Calculated properties

* amorphous As27Ge21Si6Te46: HSE06 hybrid DFT (remark: a learned potential made the glass) theoretical gap without tail states 1.45 eV